DFT results

* LaHf$_2$Cd$_3$In$_6$ intermetallic [No. 12], in the unit cell of LaHf$_2$Zn$_3$In$_6$: MACE-MPA-0 (machine-learned potential) softest optical mode frequency at q = 0 (negative if unstable) 61.03 cm-1
* potassium cadmium thallium chloride KCdTlCl$_6$ [No. 149]: LDA (remark: doubtful: it relaxed to a cell whose proportions differ from the given one's by over 8%) softest optical mode frequency at q = 0 (negative if unstable) 35.12 cm-1
* FeNi4 [Immm]: PBEsol softest optical mode frequency at q = 0 (negative if unstable) 122.6 cm-1
* W$_3$SiGe$_5$ [No. 5], [001]–[010] shear strain: +1.8%: r²SCAN softest optical mode frequency at q = 0 (negative if unstable) 117.3 cm-1
* AlSb [F-43m], +1.5% biaxial strain in the (110) plane, other dimensions held: r²SCAN softest optical mode frequency at q = 0 (negative if unstable) 301.2 cm-1, average high-frequency dielectric constant 10.43, n$_{avg}$ (long-wavelength limit, mean over directions) 3.229 [expt.: unstrained AlSb (zincblende, F-43m): electronic permittivity 10.24 (from refractive index), refractive index 3.4 (at 785 nm)]
* gallium aluminum indium antimonide Ga$_2$AlIn$_2$Sb$_5$ [No. 160]: PBEsol softest optical mode frequency at q = 0 (negative if unstable) 27.48 cm-1
* lead silicide Pb$_3$Si$_5$ [No. 121]: r²SCAN softest optical mode frequency at q = 0 (negative if unstable) 52.22 cm-1
* ordered ZnS$_{0.5}$Te$_{0.5}$ [No. 160]: PET-MAD-S 1.6 (machine-learned potential) softest optical mode frequency at q = 0 (negative if unstable) 38.95 cm-1
* GaAl$_3$P$_3$Sb [No. 8], pressure: 1 GPa: PET-OMat-S (machine-learned potential) softest optical mode frequency at q = 0 (negative if unstable) 58.14 cm-1
* Mg$_4$Zn$_4$S$_7$Se [No. 156]: PET-OMat-S+D3(BJ) (machine-learned potential) softest optical mode frequency at q = 0 (negative if unstable) 23.53 cm-1
* Na2LaO6I [R-3], -2% biaxial strain in the (11-20) plane: r²SCAN softest optical mode frequency at q = 0 (negative if unstable) 117.3 cm-1, average high-frequency dielectric constant 3.399, n$_{avg}$ (long-wavelength limit, mean over directions) 1.844
* rubidium sodium zinc phosphide RbNaZn$_2$P$_2$ [No. 99]: LDA softest optical mode frequency at q = 0 (negative if unstable) 80.42 cm-1
* TaVCu$_6$Zn$_4$ intermetallic [No. 139]: r²SCAN softest optical mode frequency at q = 0 (negative if unstable) 87.74 cm-1
* Sn2GeSi [Pmm2]: LDA softest optical mode frequency at q = 0 (negative if unstable) 58.47 cm-1
* LiClF2 [P63/mmc]: PET-MAD-S 1.6 (machine-learned potential) softest optical mode frequency at q = 0 (negative if unstable) -44.64 cm-1
* La$_2$NbAsO$_8$ [No. 119], (100) plane strained biaxially by +2%, remaining dimensions unchanged: PBEsol softest optical mode frequency at q = 0 (negative if unstable) 96.25 cm-1, average high-frequency dielectric constant 3.833, n$_{avg}$ (long-wavelength limit, mean over directions) 1.958